Calculations on the N–Au complex (N_Si–Au_Si) in diamond cubic silicon with HSE yield a binding energy (positive if they attract) (Au_Si(0) + N_Si(+1) → Au_Si–N_Si(+1)) of 1.43 eV, a binding energy (positive if they attract) (Au_Si(0) + N_Si(0) → Au_Si–N_Si(0)) of 1.72 eV and a binding energy (positive if they attract) (Au_Si(-1) + N_Si(0) → Au_Si–N_Si(-1)) of 1.65 eV. Calculations on Te substituting for P in V5P3 (P63/mcm) (1 in 12) with r²SCAN-L yield a density of states within about 0.4 eV of the Fermi level of 0.915 states/eV per atom. Calculations on Sc2Fe2B2C (#12) with r²SCAN yield a resistivity times mean free path along worst axis of 65.3 ×10⁻¹⁶ Ω m². With r²SCAN+rVV10, we obtain for InBr3 (C2/m) (at 600 K) a frequency below which heat is carried in 100 nm grains (50%) of 32 cm-1 and a frequency below which heat is carried in 100 nm grains (90%) of 83 cm-1.